DFT results

With DFT (PBEsol), we obtain for Ni$_2$Pd$_3$VSiGe$_2$ (Pm, no. 6) (remark: another spin order may be lower) a total spin moment per formula unit of 1.3 μB.
With r2SCAN+U, we obtain for MnO$_5$Se (C2/c, no. 15) a total spin moment per formula unit of 0.00 μB.
With r2SCAN+U, we obtain for U$_2$CoO$_6$ (Immm, no. 71) a total spin moment per formula unit of 0.00 μB.
With BLYP, we obtain for Au$_5$Ti (Cmmm, no. 65) (remark: another spin order may be lower) a total spin moment per formula unit of 0.89 μB.
Calculations on V$_2$AgKO$_6$ (C2/c, no. 15) with r2SCAN meta-GGA yield a total spin moment per formula unit of 0.00 μB.
With r2SCAN meta-GGA, we obtain for Ni$_{12}$Cr$_3$V (P4/mmm, no. 123) a total spin moment per formula unit of 7.64 μB.
Calculations on Sb$_2$O$_3$F$_4$ (C2/c, no. 15) with r2SCAN meta-GGA yield a total spin moment per formula unit of 0.00 μB.
Calculations on InCuCs$_2$Cl$_6$ (R$\bar{3}$m, no. 166) with r2SCAN+rVV10 yield a total spin moment per formula unit of 0.00 μB.
With r2SCAN meta-GGA, we obtain for CuO (P4$_2$/m, no. 84) a total spin moment per formula unit of 0.00 μB.
Calculations on perovskite MgGeO$_3$ with r2SCAN meta-GGA yield a total spin moment per formula unit of 0.00 μB.
With r2SCAN+rVV10, we obtain for OsK$_2$I$_6$ (P2$_1$/c, no. 14) a total spin moment per formula unit of 0.00 μB.
With r2SCAN meta-GGA, we obtain for Ir$_2$HgS$_5$ (C2/m, no. 12) a total spin moment per formula unit of 0.00 μB.
With r2SCAN meta-GGA, we obtain for HfKF$_5$ (Pnma, no. 62) a total spin moment per formula unit of 0.00 μB.
Calculations on TaMnO$_4$ (P2/c, no. 13) with HSE06 hybrid DFT yield a total spin moment per formula unit of 0.00 μB.
Calculations on LuHBr$_2$ (R3m, no. 160) with vdW-DF-cx yield a total spin moment per formula unit of 0.00 μB.
With DFT (PBEsol), we obtain for Li$_2$CoMn (P4/mmm, no. 123) (remark: another spin order may be lower) a total spin moment per formula unit of 3.93 μB.